When CuAcO₂ [R3̄m, No. 166] is calculated with r²SCAN+rVV10, the unit-cell volume (hexagonal axes, Z = 3) is 234.8 Å³.
When UFeSi₂ [Cmcm, No. 63] is calculated with r2SCAN meta-GGA, the unit cell volume (Z = 4) is 259.7 Å³ and the volume per atom is 16.23 Å³.
We ran r²SCAN+rVV10 on NaLiSn [P63/mmc] and found that its cell volume is 133.5 Å³ and its number of formula units Z is 2.
When Rh5CuAl6 [Immm] is calculated with SevenNet-l3i5 (machine-learned potential), the cell volume is 325.0 Å³ and the number of formula units Z is 2.
When Cd₃SnSe₂Te₂ [Fmm2, No. 42] is calculated with DFT-LDA, the volume of the conventional unit cell (32 atoms) is 808.2 Å³ and the volume per atom is 25.26 Å³.
We ran DFT-LDA on TiSe₂ [Pbcn, No. 60] and found that its unit cell volume is 245.3 Å³ and its number of atoms in the cell is 12.
When Ba₅Ac₂Nb₁₆O₄₀ [Pm, No. 6] is calculated with r2SCAN meta-GGA, the volume of the conventional unit cell (63 atoms) is 866.2 Å³.
When ZrW₂Si₆ [C222, No. 21] is calculated with MS1, the volume of the conventional unit cell is 256.8 Å³ and the number of atoms in the cell is 18.
When Ca2Ir9B6 [R-3m] is calculated with DFT (PBE), the unit cell volume (hexagonal axes) is 717.1 Å³ and the number of formula units Z is 3.
We ran r2SCAN meta-GGA on K₂LaBiO₄ [P2/m, No. 10] and found that its unit cell volume is 143.5 Å³ and its number of atoms in the cell is 8.
We ran r2SCAN meta-GGA on U2Rh12Si7 [P-3] and found that its cell volume V is 312.3 Å³ and its number of formula units Z is 1.
We ran revPBE on Na2ZnGeO4 [Pmm2] and found that its conventional cell volume is 90.04 Å³ and its number of formula units Z is 1.
We ran GAM on SrCa₄Mg [P4/mmm, No. 123] and found that its volume of the unit cell is 239.8 Å³ and its number of formula units Z is 1.
We ran r2SCAN meta-GGA on Sc₂C [P3̄m1, No. 164] and found that its volume of the conventional unit cell (Z = 1) is 54.09 Å³.
When NaCl-type MgPo is calculated with HSEsol, the unit cell volume (Z = 4) is 224.5 Å³ and the volume per atom is 28.06 Å³.
When Ta₅WMn₄ [P4/mmm, No. 123] is calculated with HISS, the cell volume (Z = 1) is 147.1 Å³.